Calculated properties

cubic diamond (carbon), Pt interstitial | r2SCAN with HSE06 band edges | (1-/0) defect level above the top of the valence band: 3.51 eV | (1-/0) defect level below the bottom of the conduction band: 1.80 eV
Ga7BN8 (Cm, #8), Ga monovacancy, Wyckoff site 4b, x = 0.34, y = 0.24, z = 0.17 | r2SCAN with HSE06 band edges (remark: further charges may be stable) | (1+/2+) defect level above the top of the valence band: 0.82 eV | (1+/2+) defect level below the bottom of the conduction band: 2.57 eV | (0/1+) defect level above the top of the valence band: 1.57 eV | (0/1+) defect level below the bottom of the conduction band: 1.83 eV | (3-/2-) defect level above the top of the valence band: 2.37 eV | (3-/2-) defect level below the bottom of the conduction band: 1.03 eV
inverse spinel dizinc stannate (Imma, #74), Al on the Zn site, crystallographic site 4c, frac. coords. [0.25, 0.25, 0.25] | r2SCAN with HSE06 band edges (remark: further charges may be stable) | (0/1+) defect level above the top of the valence band: 2.79 eV | (0/1+) defect level below the bottom of the conduction band: 0.03 eV
HgCd2Te2Se (Cmc21, #36), F on the Te site | r2SCAN+rVV10 with HSE06 band edges | (1-/1+) defect level above the top of the valence band: 0.80 eV | (1-/1+) defect level below the bottom of the conduction band: 0.21 eV